DFT results

| crystal | symmetry | method | result |
|---|---|---|---|
| KFeSe2 | C2/c | SevenNet-0 (machine-learned potential) | cell volume V (Z = 4) 455.6 Å³; volume per atom 28.47 Å³ |
| wurtzite AlAs | P63mc | PBE | unit-cell volume 94.34 Å³; number of formula units Z 2 |